{"formula": "BiTi11N11", "sg": "P4/nmm", "xc": "HSE", "Heyd–Scuseria–Ernzerhof (HSE06) bulk modulus B [GPa]": 145, "modulus of rigidity from HSE06 [GPa]": 103, "elastic modulus E at the HSE06 level [GPa]": 250}
{"formula": "tetragonal CdGa₂GeN₄", "sg": "I-42m", "xc": "HSE", "Heyd–Scuseria–Ernzerhof (HSE06) bulk modulus B [GPa]": 183, "modulus of rigidity from HSE06 [GPa]": 95, "elastic modulus E at the HSE06 level [GPa]": 242}